First-principles data

According to DFT (r2SCAN), RbTlMoO₄ in P2₁/m has a calculated VBM–CBM gap of 3.54 eV.